First-principles data

Calculations on SnPtS4 (P2/m) with PET-MAD-S 1.6+D3(BJ) (machine-learned potential) yield a volume of 20.7 Å³/atom.
With r2SCAN+D3(BJ), we obtain for Bi2Te3-type In2Te3 (R-3m) (+1.5% uniaxial strain along [11-20]) a near-Fermi-level density of states (DOS, window half-width ≈ 0.2 eV) of 0.228 states/eV per atom, an E_strain of 1.280 meV per atom and a stress along the uniaxial loading direction (positive for tension) of 0.869 GPa.
With GLLB-SC, we obtain for Ag2HfTeO6 (R3) a calculated difference between the direct and fundamental band gaps (GLLB-SC) of 0.05 eV.
With r2SCAN, we obtain for Th3Ge2 (P4/mbm) an average second-order on-site IFC of Th atoms of 109 N/m and an average second-order on-site IFC of Ge atoms of 98 N/m.
Calculations on Ru(0001) on top of SrO(001) with r2SCAN+rVV10 (remark: this method failed a lab check: a work of adhesion's change between two substrates) yield an ideal work of separation (W_sep) of 0.94 J/m^2, an adhesion work (no more than twice the surface energy of the metal) of 0.94 J/m^2 and a Young's contact angle of 135 °.
With vdW-DF3-opt2, we obtain for A15 Mo3Al (Pm-3n) a formation energy of -0.23 eV per atom.
With r2SCAN, we obtain for Ba3Bi2 (P-3m1) a formation energy of -1.16 eV per atom.
With r2SCAN with HSE06 band edges, we obtain for InLi4AsO6 (C2) an E_C − E_F at the n-type dopability limit of 1.56 eV.
With r2SCAN+rVV10, we obtain for Bi3In4As (P-43m) a calculated band gap of 0.00 eV.
Calculations on SrP2TeO8 (P21/c) with r2SCAN yield an elastic stiffness constant C44 of 44.6 GPa, an elastic stiffness constant C55 of 59.1 GPa, an elastic stiffness constant C66 of 37.4 GPa, an elastic stiffness constant C15 of 20.2 GPa, an elastic stiffness constant C25 of 3.6 GPa and an elastic stiffness constant C35 of 22.7 GPa.
With r2SCAN, we obtain for GaCa2Si2 (C2/m) a volume-normalised absorption cross-section of a small spherical particle in water over 400–700 nm of 12 μm²/μm³ and a volume-normalised absorption cross-section of a small spherical particle in water over 700–1350 nm of 8.7 μm²/μm³.
Calculations on VNa3S2Se2 (Cmm2) with r2SCAN yield a formation energy of -1.12 eV per atom.
With r2SCAN, we obtain for Mo2Mg4O9 (C2/c) a formation energy of -2.55 eV per atom.
With PET-OMat-S+D3(BJ) (machine-learned potential), we obtain for TiTeHI (R3m) (remark: without LO-TO splitting) an ω_max(Γ) of 809 cm⁻¹.
With r2SCAN, we obtain for Sc2LiCl6 (R3) a μ_0M_s of 0.056 T.
Calculations on Tl2SiF6 (Fm-3m) with r2SCAN yield a density of states effective mass for electrons of 1.3 m_e, a N_c at 300 K of 3.7e+19 cm^-3, an energy separation to the next conduction band of 0.97 eV, a hole effective mass m_p* of 1.4 m_e, a density-of-states mass m_d* for holes of 4.2 m_e and an effective density of states in the valence band at 300 K of 2.2e+20 cm^-3.
With r2SCAN+rVV10, we obtain for K2HgSiTe4 (I-42m) a modulus of rigidity of 12 GPa and a Young's modulus E of 31 GPa.
With r2SCAN+rVV10, we obtain for K3BiSc2Se6 (C2/m) a formation energy relative to the convex hull of 6 meV per atom, a cohesive energy of 4.06 eV per atom, a crystal density of 4.54 g/cc and a formation enthalpy with spin-orbit coupling of -1.537 eV per atom.
With r2SCAN+rVV10 with HSE06 band edges, we obtain for a hexagonal MoTe2(0001)/rhombohedral Ba3Nb2O8(0001) heterostructure a valence band offset E_v(film) − E_v(substrate) of 1.00 eV and a conduction band offset E_c(film) − E_c(substrate) of -3.98 eV.
With WC, we obtain for NiPtCo2Cu2 (P4/mmm) ((001) plane strained biaxially by +1%) a net magnetization of 0.67 μ_B/atom.
Calculations on Zn3Zr2 (P4/mbm) with r2SCAN yield a Zr-4d N(E_F) per eV per Zr atom of 0.52 and a Zn-3d N(E_F) per eV per Zn atom of 0.009.
Calculations on TlTcH2Cl8 (C2/m) with r2SCAN+rVV10 yield an elastic stiffness constant C46 of 0.0 GPa.
With r2SCAN, we obtain for Mg4SrBa8H (I4/m) an EFG V_zz (Sr) of 6.85 ×10²¹ V/m², a strontium electric field gradient (EFG) asymmetry parameter of 0.00, an absolute value of the nuclear quadrupole coupling constant of strontium of 50.6 MHz, a highest NQR transition frequency for Sr of 8.43 MHz, an EFG V_zz (Mg) of 0.40 ×10²¹ V/m² and a magnesium electric field gradient (EFG) asymmetry parameter of 0.38.
With MACE-MPA-0 (machine-learned potential), we obtain for Sc2ZnO (R3m) a minimum optical phonon frequency ω_min at the Γ point (imaginary modes negative) of 105.4 cm⁻¹.
With r2SCAN, we obtain for RuSc6Ge2 (P-62m) a mean-field transition temperature T_MF of 36 K, a paramagnetic Curie–Weiss temperature of 30 K and a bandwidth of spin-wave excitations of 167 meV.
With r2SCAN, we obtain for TaNbNi (Fmmm) a formation energy of -0.21 eV per atom.
With r2SCAN, we obtain for ZrNi9Sn2 (P4/mmm) an EFG V_zz (Zr) of 2.31 ×10²¹ V/m², a zirconium electric field gradient (EFG) asymmetry parameter of 0.00, an absolute value of the nuclear quadrupole coupling constant of zirconium of 9.83 MHz, a highest NQR transition frequency for Zr of 2.95 MHz, an EFG V_zz (Sn) of 0.44 ×10²¹ V/m² and a tin electric field gradient (EFG) asymmetry parameter of 0.00.
With r2SCAN+rVV10, we obtain for TaBaKS4 (P21/m) a density of states effective mass for electrons of 1.6 m_e, a N_c at 300 K of 5.1e+19 cm^-3, an energy separation to the next conduction band of 0.34 eV, a hole effective mass m_p* of 1.5 m_e, a density-of-states mass m_d* for holes of 3.8 m_e and an effective density of states in the valence band at 300 K of 1.9e+20 cm^-3.
With r2SCAN, we obtain for V3Sc2Ge4 (Pnma) a formation energy of -0.69 eV per atom.
With HSE06, we obtain for RuCaO3 (R-3c) a calculated single-spin-channel band gap of 2.43 eV.
Calculations on the (110) surface of GaAl3Sb4 (P-43m) (ending in GaAlSb2 over Al2Sb2, from the bulk band edges) with r2SCAN+rVV10 yield a conduction band minimum below the vacuum level of 4.23 eV.
With r2SCAN, we obtain for SnY6Ge2S3 (C2/m) a reflectivity for light of wavelength 450 nm of 34 %, a reflectivity for light of wavelength 550 nm of 37 %, a reflectivity for light of wavelength 633 nm of 35 % and a reflectivity for light of wavelength 650 nm of 36 %.